{"compound": "Sc4IrZn3", "space_group": "P4/mmm", "method": "DFT (r2SCAN)", "real permittivity ε′ at 633 nm": 0.99, "optical dielectric constant (imaginary part, 633 nm)": 16}
{"compound": "cadmium (0001) on top of rhombohedral trifluoride-structured aluminum fluoride (10−10)", "method": "r2SCAN+rVV10", "remark": "this method failed a lab check: a work of adhesion's change between two substrates", "W_sep [J m-2]": 0.18, "work of adhesion (lesser of the work of separation and twice the metal surface energy) [J m-2]": 0.18, "Young's contact angle [degrees]": 127}